First-principles data

r2SCAN+rVV10 gives Zr2PS2 [R-3m] a B0 of 52 GPa. r2SCAN shifted to the HSE06 gap predicts that CuWO4 (copper(II) tungstate) [P-1] has a threshold energy for direct absorption of 1 per micrometer of 3.85 eV, a calculated absorption onset relative to the band gap of 0.16 eV, a threshold energy for direct absorption of 10 per micrometer of 3.92 eV, an α at 589 nm (direct transitions only) of 0.00 per μm and an ideal solar cell efficiency η (thickness L = 0.5 μm, direct absorption) of 0.2 %. v2-sregTM gives Mo2RuCo [P4/mmm] an electronic DOS in a window of about ±0.2 eV centered on the Fermi energy of 0.863 states/eV per atom and an avg. Fermi velocity vF of 5.100 10⁵ m/s. r2SCAN predicts that Fe70B25Nb5 amorphous alloy (remark: a learned potential made the glass; this method failed its lab check) has a κph at 300 K of 0.90 W/m·K. r2SCAN+U shifted to the HSE06 gap predicts that NiPuF6 [R-3] has a no(589 nm) of 1.57 and a refractive index along the c axis at 589 nm of 1.62. PBE0 gives rock-salt RbBr [Fm-3m] a zone-center transverse-optic mode frequency ωTO of 79.7 1/cm. Measurements on RbBr (Fm-3m) find a zone-centre TO phonon of 88 cm⁻¹ (infrared reflectivity oscillator fit). HSE06 gives Hf6HgBi2 [P-62m] a formation energy per atom of -0.17 eV atom⁻¹. r2SCAN gives Au4ZnAl2 [Pbam] a DOS(EF) (with SOC) of 0.24 per eV per atom. HSE06 + SOC predicts that the InAlN (In content 12.5%)–In0.25Al0.625Ga0.125N heterointerface on a (0001) GaN substrate has a conduction band offset (second layer relative to the first layer) of -0.675 eV, a calculated band gap Eg of the first layer of 4.338 eV and a calculated band gap Eg of the second layer of 3.343 eV. HSE06 predicts that CaMg2AsN [P4/mmm] has a calculated Eg^dir of 0.62 eV and a calculated SOC-corrected band gap of 0.54 eV. r2SCAN gives Ta3Cr8In [P3m1] a minimum Cr–Cr interatomic distance of 2.39 Å, a minimum tantalum–chromium bond distance d_min of 2.82 Å and a minimum chromium–indium bond distance d_min of 2.86 Å. r2SCAN+U gives VMo2O6 [P42/mnm] a maximum magnetic moment on an individual atom of 1.14 μB, a net magnetization of 0.59 T, an abs((N_↑ − N_↓)/(N_↑ + N_↓)) at EF of 100 % and an energy gain of the FM state over the most stable alternative spin configuration of 17 meV per magnetic atom. r2SCAN+rVV10 predicts that P6422 TaSi2 (10-10) deposited on Pm-3m Ca3SnO (110) (remark: this method failed a lab check: work of separation) has an interface separation energy of 2.11 J/m². r2SCAN+rVV10 gives BaSrMgAs2 [Cmc21] (temperature: 600 K) a phonon frequency at 50% of cumulative κ_lat (grain size 100 nm) of 46 1/cm and a phonon frequency at 90% of cumulative κ_lat (grain size 100 nm) of 105 1/cm. HISS gives Pb6SSe5 [C2/m] (-0.5% equibiaxial strain in (100)) a calculated band gap of 0.81 eV. r2SCAN predicts that luzonite-type In0.25Ga0.75N has a formation energy per atom of -0.46 eV atom⁻¹. PBEsol gives SrCa2MgO4 [Cmmm] an average ε∞ of 3.848 and a static refractive index n(0) averaged over directions of 1.962. r2SCAN+rVV10 with HSE06 band edges gives a C2/c SrSiO3 (10-1)/I41/a HfGeO4 (001) stack a valence band offset (film relative to the substrate) of 0.02 eV and a conduction band offset (film relative to the substrate) of 0.23 eV. r2SCAN gives a (11-20)-oriented AgIrF6 surface [R-3] (outermost layer F, subsurface F) a m_loc of the uppermost Ir sites of 0.85 μB. r2SCAN + SOC predicts that holes in LuBiO3 [C2/c] (remark: The holes are so heavy that they may hop rather than move in bands, which the calculation assumes) has an absolute Seebeck coefficient S(T = 600 K) at doping level N = 1e+18 cm⁻³ of 831 μV K⁻¹, an absolute Seebeck coefficient S(T = 600 K) at doping level N = 1e+19 cm⁻³ of 632 μV K⁻¹, an absolute Seebeck coefficient S(T = 600 K) at doping level N = 1e+20 cm⁻³ of 434 μV K⁻¹ and an absolute Seebeck coefficient S(T = 600 K) at doping level N = 1e+21 cm⁻³ of 234 μV K⁻¹. r2SCAN gives BaCdBO3F [P-6] (using the BaZnBO3F cell parameters) an average nearest-neighbor distance ⟨dNN⟩ of 1.779 Å and a Cd-site bond length averaged over the 5 nearest neighbours of 2.169 Å. r2SCAN predicts that TaNb2C3 [C2/m] has a D_calc of 9.95 g/cc, an E_hull (compound itself excluded from the hull) of 13 meV atom⁻¹, a cohesive energy of 7.94 eV atom⁻¹ and a DOS at EF of 0.31 per eV per atom. r2SCAN gives NbCoAl2 [P4/mmm] a modulus of elasticity in shear of 103 GPa, a Young's modulus of elasticity of 256 GPa, a negative ratio of transverse to axial strain of 0.24, a D_calc of 6.10 g/cc, a bulk modulus B of 162 GPa and a universal elastic anisotropy index of 0.25. HSE06 predicts that CsHoCdTe3 [Cmcm] (remark: 4f levels left out) has a calculated Eg^dir of 2.26 eV, a calculated SOC-corrected band gap of 1.94 eV and a calculated lowest direct bandgap including spin-orbit interaction of 2.01 eV. r2SCAN predicts that PdPt3Ga [Cmcm] has a modulus of the gallium nuclear quadrupole coupling e²Qq/h of 10.2 MHz and a frequency of the uppermost Ga NQR line of 5.16 MHz. r2SCAN predicts that NaPd4As3 [Imm2] has an imaginary part of the interband dielectric function at 3 eV of 8.9 and an imaginary part of the interband dielectric function at 5 eV of 6.5. r2SCAN+rVV10 predicts that C12H24Br2N6S3Zn [R3] has a ΔE(VB1–VB2) of 0.01 eV. optB88-vdW gives TaSeS [P3m1] a sliding barrier ΔE_slide of 2.47 meV Å⁻² and an energy barrier for interlayer sliding at the more resistant gap if two exist of 2.47 meV Å⁻². r2SCAN+U+rVV10 gives NiMo2O7 [I41/amd] a magnetization M of 0.00 μ_B/atom. HSE06 gives a Zn-site vacancy (VZn) in Cd2ZnO3 [Imm2] (remark: further charges may be stable) a (2+/0) charge transition level above the VBM of 0.60 eV, a (2+/0) charge transition level below the CBM of 0.66 eV, a (0/2-) charge transition level above the VBM of 1.25 eV and a (0/2-) charge transition level below the CBM of 0.01 eV. r2SCAN+U predicts that Sr2MnTiO5 [Ima2] has an electron effective mass of 0.79 m₀. B1WC predicts that InS (indium monosulfide) [R-3m] (-1% equibiaxial strain in (0001)) has a calculated Eg (direct) of 1.795 eV. As measured, unstrained InS (β, orthorhombic) has a smallest direct gap of 2.58 eV.